Simulation summary

With SevenNet-l3i5+D3(BJ) (machine-learned potential), we obtain for NaAlAsO4F [C2/c] a volume of the conventional unit cell of 360.2 Å³ and a number of formula units Z of 4.
With r2SCAN+rVV10, we obtain for Mo2RuNi [P4/mmm] a conventional cell volume of 54.41 Å³ and a number of formula units Z of 1.
With HSE12s, we obtain for CaYPt4Zn2 [P-6m2] a cell volume V (Z = 1) of 152.7 Å³.
Calculations on HfZrTiN3 [Cm] with PET-MAD-S 1.6 (machine-learned potential) yield a unit cell volume of 133.7 Å³ and a number of atoms in the cell of 12.